First-principles data

Cr8Al3B (space group P422) by PBEsol+DMFT -> γ 30.77 mJ/(mol K²)
Al₄PtCoRh₂ (space group R-3m, #166), (0001) in-plane biaxial strain of +1% by PBEsol+DMFT -> γ 30.696 mJ/(mol K²)
CoWZrSi₂(100) surface (space group I-4m2, #119), thickness t = 3.7 Å by PBEsol+DMFT -> γ 12.680 mJ/(mol K²)
CoMgAs(010) surface (space group Pnma, #62), thickness t = 3.9 Å by PBEsol+DMFT -> γ 8.943 mJ/(mol K²)
CoSi (cobalt monosilicide) (space group Immm, #71), +3.38% [010]/[001] shear strain by PBEsol+DMFT -> γ 3.992 mJ/(mol K²); vs expt.: unstrained CoSi (P213): Sommerfeld coefficient 1.3 mJ/(mol K²)
rhombohedral vanadium(III) oxide (V2O3) by PBEsol+DMFT -> γ 80.00 mJ/(mol K²)
Al₄RhIr₂Ti(11-20) surface (space group R-3m, #166), thickness t = 4.3 Å by PBEsol+DMFT (remark: not the ground state) -> γ 13.880 mJ/(mol K²)
RhVAs, (100) slab, ~12 Å thick, outermost As replaced by P by PBEsol+DMFT -> γ 8.739 mJ/(mol K²)
Pt₂Mo (space group Immm, #71) by PBEsol+DMFT -> γ 4.713 mJ/(mol K²)
NbTaB₂ (space group P4/mmm, #123) by PBEsol+DMFT -> γ 1.784 mJ/(mol K²)
HfRhCoGa (space group F-43m) by PBEsol+DMFT -> γ 21.324 mJ/(mol K²)
NbTaZr₂Ge₂ (space group Immm, #71), (001) in-plane biaxial strain of -2.4% by PBEsol+DMFT -> γ 6.258 mJ/(mol K²)
Ti₂Ta₂CN₃ (space group P3m1, #156) by PBEsol+DMFT -> γ 18.640 mJ/(mol K²)
VSTe (space group P2/m, #10) by PBEsol+DMFT -> γ 12.825 mJ/(mol K²)
Pd₃Si (space group Pm-3m, #221) by PBEsol+DMFT -> γ 1.592 mJ/(mol K²)
GaAu₂Ti (space group P4/mmm, #123) by PBEsol+DMFT -> γ 13.840 mJ/(mol K²)